DFT results

ErCoCu (space group Imma) was studied in PET-OMat-S (machine-learned potential), where its conventional cell volume equals 186.1 Å³ and its number of atoms in the cell equals 12. Within r2SCAN+U, CaMn₈O₁₆ (space group Pc) is found to have a volume of the unit cell of 541.5 Å³ and a number of atoms in the cell of 50. Within r2SCAN+D4, ScGeSe3 (space group Cmc21) is found to have a conventional cell volume (20 atoms) of 482.2 Å³ and a volume per atom of 24.11 Å³. BaSrPd₂Ga₂Sn₄ (space group Amm2) was studied in PBEsol, where its unit-cell volume equals 482.4 Å³, its number of formula units Z equals 2 and its volume per atom equals 24.12 Å³. In₅P₂As₃ (space group Imm2) was studied in PET-MAD-S 1.6 (machine-learned potential), where its unit-cell volume equals 545.8 Å³ and its number of atoms in the cell equals 20. B2 TiAu (space group Pm-3m) was studied in r2SCAN, where its cell volume V (Z = 1) equals 34.59 Å³ and its volume per atom equals 17.30 Å³. In₃Al₂As₃P₂ (space group Cm) was studied in PET-OMAD-S (machine-learned potential), where its unit cell volume equals 496.1 Å³ and its number of formula units Z equals 2. Within PBE+U, CoB₂GeO₆ (space group R3̄) is found to have a unit cell volume (hexagonal axes) of 271.2 Å³ and a number of formula units Z of 3. Within r2SCAN, HfSiC₂ (space group P3m1) is found to have a volume of the conventional unit cell (4 atoms) of 52.36 Å³. ScTi₄N₅ (space group I4/m) was studied in r2SCAN, where its unit cell volume (20 atoms) equals 196.0 Å³ and its volume per atom equals 9.800 Å³. Within HSE06, BaPdAgZn (space group R3m) is found to have a unit-cell volume (hexagonal axes) of 305.3 Å³ and a number of formula units Z of 3. Within PBEsol, Nb₇Pb (space group I4/mmm) is found to have a volume of the unit cell (16 atoms) of 291.1 Å³ and a volume per atom of 18.19 Å³. Within PBEsol, RbKMn₂Cl₆ (space group Cmmm) is found to have a volume of the unit cell of 488.0 Å³, a number of atoms in the cell of 20 and a volume per atom of 24.40 Å³. cubic TiS2 (space group Fd-3m) was studied in BLYP, where its volume of the unit cell equals 1023 Å³ and its number of formula units Z equals 16. BAlNAs (space group R3m) was studied in BEEF-vdW, where its volume of the unit cell (hexagonal axes) equals 316.7 Å³ and its number of formula units Z equals 6. wurtzite cadmium telluride (space group P6₃mc) was studied in PBEsol, where its cell volume (Z = 2) equals 137.2 Å³. Within PBEsol, Sn₅Ge₄C (space group R3m) is found to have a unit-cell volume (hexagonal axes, Z = 3) of 777.5 Å³. Within HSE06, HfZr₂Pt₂NiAl₃ (space group Amm2) is found to have a unit-cell volume (18 atoms) of 305.0 Å³. Within CHGNet 0.3.0 (machine-learned potential), tantalum mononitride (TaN) (space group P6₃mc) (remark: doubtful: it relaxed to a cell whose proportions differ from the given one's by over 8%) is found to have a volume of the unit cell (Z = 2) of 53.05 Å³ and a volume per atom of 13.26 Å³. KAg₃S₂ (space group R3̄m) was studied in MACE-MPA-0 (machine-learned potential), where its unit-cell volume (hexagonal axes) equals 430.7 Å³ and its number of atoms in the cell equals 18. Within SevenNet-l3i5 (machine-learned potential), ZrTi2Pd3GeSi2 (space group Cm) is found to have a cell volume V (18 atoms) of 322.5 Å³. Within PBEsol, zirconium dioxide (ZrO₂) (space group Pnma) is found to have a unit-cell volume of 251.6 Å³, a number of atoms in the cell of 12 and a volume per atom of 20.96 Å³. rocksalt gallium(III) nitride was studied in GFN1-xTB (tight binding), where its unit cell volume equals 87.76 Å³ and its number of formula units Z equals 4. Within LDA, PdCo2Si6 (space group P-3m1) is found to have a cell volume of 119.7 Å³ and a number of formula units Z of 1.